Task: estimate the optB86b-vdW result for the (11-20) surface of RbHS (R3m) (12.9 Å film) (remark: doubtful: it includes the strain energy of another functional's geometry).
Answer: surface energy σ 0.28 J/m²

Q: What does r2SCAN give for the (011) Y<sub>3</sub>TaO<sub>7</sub> surface (Cmcm) (top layer O, then 2 O)?
A: The surface energy σ is 1.02 J/m².

Task: estimate the r2SCAN result for the (100) ordered TlAgTe<sub>0.5</sub>S<sub>0.5</sub> surface (P2<sub>1</sub>/m).
Answer: surface energy σ 0.18 J/m²

Q: What does r2SCAN+rVV10 give for the (012) InRe<sub>4</sub>C<sub>14</sub>O<sub>14</sub>I<sub>3</sub> surface (P-1) (remark: perhaps lowered by a distortion)?
A: The surface energy σ is 0.07 J/m².

Task: estimate the r2SCAN result for the (011) Cr<sub>3</sub>BO<sub>6</sub> surface (Pnma).
Answer: surface energy σ 1.74 J/m²

Q: What does r2SCAN+U give for the (001) β-CrPO<sub>4</sub> surface (top layer half a plane of Cr, then O)?
A: The surface energy σ is 1.33 J/m².

Q: What does r2SCAN give for the (113) surface of V6InGa (P4/mmm)?
A: The surface energy σ is 2.25 J/m².

Task: estimate the r2SCAN result for the (11-23) Y<sub>2</sub>Cu<sub>17</sub> surface (R-3m).
Answer: surface energy σ 1.60 J/m²